First-principles data

Crystal & Space group & Theory & Result \\
\hline
Zn3HgS2Te2 & P3m1 & SevenNet-0 (machine-learned potential) & unit cell volume 213.2 Å³; number of formula units Z 1 \\
chalcopyrite CuAlSe$_{2}$ & - & SCAN & volume of the unit cell 344.3 Å³; number of atoms in the cell 16 \\
intermetallic Sc$_{2}$AgAuAl$_{2}$ & No. 143 & PET-OMAD-S (machine-learned potential) & volume of the unit cell (Z = 3) 326.5 Å³ \\
intermetallic MnRhNiPb & No. 216 & DFT-PBEsol & cell volume V 239.1 Å³; number of formula units Z 4 \\
MgPb2SnSe4 & Cmmm & PET-OMat-S (machine-learned potential) & cell volume V (16 atoms) 440.2 Å³ \\
CrVO4-type TlPO$_{4}$ & - & r2SCAN+rVV10 & cell volume V (24 atoms) 308.9 Å³ \\
ordered Ta$_{0.25}$Nb$_{0.75}$O$_{2}$ & No. 65 & DFT-PBEsol & unit cell volume 279.8 Å³; number of atoms in the cell 24; volume per atom 11.66 Å³ \\
Zr5Sn3H & P63/mcm & DFT-r2SCAN & unit-cell volume 366.8 Å³; number of atoms in the cell 18 \\
HfTaSi (hafnium tantalum silicide) & No. 127 & DFT-r2SCAN & unit cell volume 205.5 Å³; number of formula units Z 4 \\
Hf$_{6}$FeSb$_{2}$ (hafnium iron antimonide) & No. 189 & SCAN & conventional cell volume (9 atoms) 179.3 Å³ \\
CuInI$_{4}$ (copper indium iodide) & No. 164 & PBE+D3(BJ) & unit cell volume 376.9 Å³; number of atoms in the cell 12 \\
Na$_{3}$Ca$_{2}$TaO$_{6}$ (sodium calcium tantalum oxide) & No. 70 & DFT-r2SCAN & conventional cell volume 1218 Å³; number of formula units Z 8 \\
intermetallic FeCoAl$_{4}$ & No. 123 & DFT-r2SCAN & cell volume 92.88 Å³; number of formula units Z 1 \\
MnCoNiPb & F-43m & SevenNet-l3i5 (machine-learned potential) & volume of the unit cell 229.5 Å³; number of formula units Z 4 \\
EuNi$_{2}$As$_{2}$ (europium nickel arsenide) & No. 139 & SCAN & unit-cell volume 164.0 Å³; number of atoms in the cell 10 \\
Li$_{5}$Cr$_{6}$O$_{12}$ (lithium chromium oxide) & No. 15 & r2SCAN+U & volume of the conventional unit cell (92 atoms) 832.6 Å³; volume per atom 9.050 Å³ \\
HfTaNbSi$_{6}$ (hafnium tantalum niobium silicide) & No. 3 & BEEF-vdW & cell volume (9 atoms) 135.7 Å³; volume per atom 15.08 Å³ \\
ThCl4 & I41/amd & DFT-r2SCAN & cell volume 554.4 Å³; number of atoms in the cell 20; volume per atom 27.72 Å³ \\
CdPt$_{5}$P (cadmium platinum phosphide) & No. 123 & optB86b-vdW & unit cell volume 111.0 Å³; number of atoms in the cell 7; volume per atom 15.85 Å³ \\
AlInS$_{2}$ (aluminum indium sulfide) & No. 31 & DFT-PBEsol & cell volume 172.9 Å³; number of formula units Z 2 \\
Ti$_{4}$B$_{4}$CN & No. 166 & DFT-r2SCAN & unit-cell volume (hexagonal axes) 272.1 Å³; number of formula units Z 3 \\
CoNi$_{2}$Pd$_{4}$Sb (cobalt nickel palladium antimonide) & No. 123 & DFT-r2SCAN & cell volume V 113.2 Å³; number of atoms in the cell 8 \\
NbSi$_{4}$C$_{5}$ & No. 156 & DFT-PBEsol & volume of the conventional unit cell (10 atoms) 110.5 Å³ \\
HfTaMoRh & F-43m & DFT-r2SCAN & unit cell volume 268.0 Å³; number of atoms in the cell 16 \\
La$_{3}$Ni$_{4}$As$_{4}$ (lanthanum nickel arsenide) & No. 71 & r2SCAN+rVV10 & cell volume V 412.5 Å³; number of formula units Z 2; volume per atom 18.75 Å³ \\
intermetallic Co$_{4}$NiIr$_{5}$ & No. 10 & DFT-r2SCAN & unit cell volume 127.7 Å³; number of atoms in the cell 10 \\
Ba$_{16}$LaCu$_{7}$TaTe$_{7}$O$_{48}$ & No. 123 & r2SCAN+U & unit-cell volume 1121 Å³; number of atoms in the cell 80 \\
zircon-type LuAsO$_{4}$ & - & DFT-HSE06 & cell volume (24 atoms) 304.1 Å³; volume per atom 12.67 Å³ \\
NaAsTe2 & C2 & r2SCAN+rVV10 & unit cell volume 481.0 Å³; number of atoms in the cell 16 \\
intermetallic WRu$_{8}$Pt & No. 38 & DFT-r2SCAN & volume of the conventional unit cell (20 atoms) 277.2 Å³; volume per atom 13.86 Å³ \\
karelianite (V$_{2}$O$_{3}$) & - & DFT-PBEsol & cell volume (hexagonal axes, Z = 6) 280.9 Å³ \\
intermetallic PdNi$_{3}$ & No. 123 & MEAM (force field) & volume of the conventional unit cell (Z = 1) 48.10 Å³ \\